Calculated properties

hexagonal cesium lithium gadolinium iodide Cs2LiGdI6 (P63mc, No. 186) / DFT (PBE) / unit cell volume (20 atoms) 1027 Å³
rhombohedral ordered Al0.5In0.5 (R-3m, No. 166) / PET-OMat-S (machine-learned potential) (remark: doubtful: it relaxed to a cell whose proportions differ from the given one's by over 8%) / unit cell volume (hexagonal axes) 132.8 Å³ / number of atoms in the cell 6
orthorhombic zinc hafnium oxide ZnHfO3 (Amm2, No. 38) / MACE-MPA-0 (machine-learned potential) / unit cell volume (Z = 2) 175.9 Å³ / volume per atom 17.59 Å³
trigonal Fe-Co-Ni compound FeCoNi (P3m1, No. 156) / MACE-MPA-0 (machine-learned potential) / unit cell volume 33.94 Å³ / number of formula units Z 1
cubic Zr-Rh-Zn compound ZrRh2Zn (Fm-3m, No. 225) / DFT (r2SCAN) / unit cell volume (Z = 4) 245.4 Å³ / volume per atom 15.34 Å³
tetragonal sodium carbide NaC (I41/acd, No. 142) / CHGNet 0.3.0 (machine-learned potential) / unit cell volume 583.5 Å³ / number of atoms in the cell 32
tetragonal strontium titanium iridium oxide Sr2TiIrO6 (P4/mmm, No. 123) / MACE-MPA-0 (machine-learned potential) / unit cell volume (10 atoms) 125.2 Å³
In2AlN3 (P3m1) / DFT (PBEsol) / unit cell volume 82.25 Å³ / number of formula units Z 1